Computed values

compound & space group & method & result \\
\hline
AgPd$_3$Hf$_2$ & No. 99 & GGA-PBEsol & unit cell volume (6 atoms) 100.6 Å³ \\
Pd$_3$Ni & No. 65 & EAM (force field) & unit cell volume 112.2 Å³; number of atoms in the cell 8 \\
double perovskite RuLuBa$_2$O$_6$ & - & r²SCAN & unit cell volume 570.5 Å³; number of formula units Z 4 \\
Zn$_4$AgAs$_3$ & No. 166 & GGA-PBEsol & unit cell volume (hexagonal axes) 448.7 Å³; number of atoms in the cell 24 \\
MgSnN$_2$ (magnesium tin nitride) & No. 122 & r²SCAN & unit cell volume 223.0 Å³; number of formula units Z 4 \\
Al$_5$Sb$_3$Se$_3$ & No. 25 & r²SCAN+SOC & unit cell volume 312.7 Å³; number of atoms in the cell 11 \\
InRu$_2$Sb$_5$ & No. 4 & r²SCAN+rVV10 & unit cell volume 1950 Å³; number of atoms in the cell 80; volume per atom 24.37 Å³ \\
Ga$_2$Zn$_2$Y & No. 129 & SevenNet-0 (machine-learned potential) & unit cell volume 185.5 Å³; number of atoms in the cell 10 \\
InSbSeTe$_2$ & No. 44 & SevenNet-l3i5 (machine-learned potential) & unit cell volume 608.0 Å³; number of atoms in the cell 20 \\
Hg$_3$CdSTe$_3$ & No. 160 & GGA-PBEsol & unit cell volume (hexagonal axes) 769.6 Å³; number of formula units Z 3 \\
SiSn & No. 160 & GFN1-xTB (tight binding) & unit cell volume (hexagonal axes) 826.2 Å³; number of formula units Z 15 \\
BiAgRb$_2$ & No. 63 & r²SCAN & unit cell volume (Z = 4) 637.0 Å³ \\
Nb2CrMo3 & R-3m & r²SCAN & unit cell volume (hexagonal axes) 293.0 Å³; number of formula units Z 3 \\
MgCd2Zn3O6 & C2 & PBE+D3(BJ) & unit cell volume 323.2 Å³; number of atoms in the cell 24 \\
Mg3ZnTe4 & P-43m & GGA-PBEsol & unit cell volume (8 atoms) 255.7 Å³ \\
ZnCd$_2$S$_3$ & No. 156 & CHGNet 0.3.0+D3(BJ) (machine-learned potential) & unit cell volume 138.9 Å³; number of atoms in the cell 6 \\
AlGa$_3$Sb$_2$As$_2$ & No. 38 & r²SCAN & unit cell volume 413.2 Å³; number of atoms in the cell 16; volume per atom 25.83 Å³ \\
delta′-NbN & P63/mmc & GGA-PBEsol & unit cell volume 41.70 Å³; number of formula units Z 2 \\
AuCuBa & No. 194 & r²SCAN & unit cell volume 158.9 Å³; number of formula units Z 2 \\
Al10As2Sb3P5 & Pm & GGA-PBEsol & unit cell volume 466.9 Å³; number of formula units Z 1; volume per atom 23.35 Å³ \\
MnZnSe$_2$ & No. 122 & HSE & unit cell volume (Z = 4) 391.5 Å³ \\
Ru$_3$Mo & No. 63 & r²SCAN & unit cell volume (Z = 4) 223.5 Å³ \\
Li3CuCl4 & I4/mcm & r²SCAN+rVV10 & unit cell volume 524.8 Å³; number of formula units Z 4 \\
Cu3Sb & P63/mmc & GGA-PBEsol & unit cell volume 114.5 Å³; number of formula units Z 2 \\